Compound & Symmetry & System & Functional & Result \\
\hline
ZnCo$_{2}$ScGe$_{2}$ & P-3m1, no. 164 & - & DFT (r2SCAN) & lattice constant a 3.973 Å; lattice constant c 6.268 Å; density 7.237 g/cm³; mean distance to the nearest neighbour 2.463 Å; shortest distance between two atoms 2.377 Å \\
IrKSe$_{2}$ & P-3m1, no. 164 & - & SevenNet-l3i5 (machine-learned potential) & lowest optical phonon at the zone centre (negative if imaginary) 80.80 cm⁻¹ \\
CuBr$_{2}$ & C2/m, no. 12 & - & r2SCAN+U+rVV10 & mean spins with what they induce (Cu) 1 μB \\
Pd$_{2}$Se$_{3}$ & Cmcm, no. 63 & - & r2SCAN+rVV10 & electron mass within layers 0.45 m_e; electron density of states mass 1.7 m_e; effective density of conduction states at 300 K 5.6e+19 per cm³; distance to the next conduction band 0.00 eV; hole mass 0.67 m_e; hole mass within layers 0.49 m_e \\
SnPd$_{3}$La$_{4}$ & Pmm2, no. 25 & - & DFT (r2SCAN) & electrons per atom (filled shells, Sn 5s) 1.3; band centre from the Fermi level (filled shells, Sn 5s) -7.34 eV; electrons per atom (filled shells, Sn 5p) 2.9; band centre from the Fermi level (filled shells, Sn 5p) -1.87 eV \\
YSiO$_{2}$N & Cmcm, no. 63 & - & DFT (r2SCAN) & bulk over shear modulus 1.85; longitudinal sound speed 7.52 km/s; transverse sound speed 4.22 km/s; mean sound speed 4.69 km/s; Debye temperature 595 K; minimum lattice thermal conductivity 1.6 W/(m K) \\
TiSr$_{2}$O$_{4}$ & P2$_{1}$/c, no. 14 & - & DFT (r2SCAN) & bulk modulus 85 GPa \\
Mn$_{5}$ON$_{4}$ & Immm, no. 71 & - & DFT (r2SCAN) & formation energy -0.8 eV/atom \\
CuBC$_{4}$N$_{4}$ & P-43m, no. 215 & Ge substituting for N (Ge$_{\mathrm{N}}$) & the study of a defect (r2SCAN, against HSE06's band edges) & defect's formation energy in mid-gap, under the growth that favours it 4.74 eV \\
cubic CaO (100)/zinc-blende ZnTe (110) interface & - & - & r2SCAN+rVV10 with HSE06 band edges & valence offset (film less substrate) -1.79 eV; conduction offset (film less substrate) 1.49 eV \\
LaRuSn3 & Pm-3n & - & DFT (r2SCAN) & colour CIELAB (L*) 78; colour CIELAB (a*) 1; colour CIELAB (b*) 5; colour CIELAB (C*) 5 \\
Cs2BaTa2O7 & I4/mmm & - & r2SCAN shifted to the HSE06 gap & refractive index at long wavelengths 2.00; electronic permittivity 4.00; refractive index at 589 nm 2.04; birefringence at long wavelengths 0.036; birefringence at 589 nm 0.035; Abbe number 32 \\